First-principles data

P4_2/mnm IrO2 (100)/R3m BaTiO3 (11-20) junction, lattice match 2 / r2SCAN+rVV10 (remark: this method failed a lab check: work of separation) / work of separation 1.95 J/m2
RbNa5As2 [Immm], (010) surface, 4.5 Å film / TASK / surface EA 0.8 eV
Ag6AuZn [Amm2] / r²SCAN / unscreened plasma frequency 7.86 eV / rms Fermi velocity ⟨v_F²⟩^(1/2) 12.3 ×10⁵ m/s / ρλ 10.2 ×10⁻¹⁶ Ω m² / smallest intraband plasma frequency 7.58 eV / largest principal plasma frequency 8.36 eV / resistivity scaling figure of merit ρλ for the best axis 9.35 ×10⁻¹⁶ Ω m²
3R-WSe2, substitutional Nb on the W site / DD-RSH-CAM / (0/-1) acceptor level above the valence band 0.09 eV / (0/-1) acceptor level below the conduction band 1.45 eV
interface of AgNbxSb1−xO3 (x = 0.5) with K0.5Ag0.5Ta0.5Nb0.5O3 (substrate: AgNb0.5Sb0.5O3(001)) / a dielectric-dependent hybrid+SOC (remark: this method failed a lab check: barrier for electrons) / conduction band step from AgNb0.5Sb0.5O3 to K0.5Ag0.5Ta0.5Nb0.5O3 -0.500 eV
BaSrFe4O8 [Imm2] / r2SCAN+U / formation energy per atom -2.2 eV/atom
CuSrS2 [Cmcm] / r²SCAN / elastic tensor component C44 33.9 GPa / elastic tensor component C55 20.3 GPa / elastic tensor component C66 7.4 GPa
CuSmSi [P6_3/mmc] / r²SCAN / K_0 98 GPa
Sr3Ba3Sb4As2 [P-62m], Mössbauer hyperfine parameters of 121Sb / r2SCAN+rVV10 / Sb Mössbauer isomer shift with respect to InSb 0.51 mm/s / signed quadrupole coupling constant (QCC) of Sb -19.36 mm/s / electric field gradient V_zz at Sb 44.2 ×10²¹ V/m² / EFG asymmetry parameter η at the Sb site 0.00
wurtzite-stannite CdCu2SiSe4, +2% uniaxial strain along [100] / r²SCAN / calculated VBM–CBM gap 0.7 eV
Co2YSiP [I4mm] / r2SCAN+SOC / Co orbital moment for magnetization along the c axis 0.022 μ_B
LiBeN [P21/c], holes / r2SCAN+SOC / max. power factor/τ (T = 300 K) 12 ×10¹⁰ W/(m K² s) / max. power factor/τ (T = 600 K) 27 ×10¹⁰ W/(m K² s) / max. power factor/τ (T = 900 K) 41 ×10¹⁰ W/(m K² s)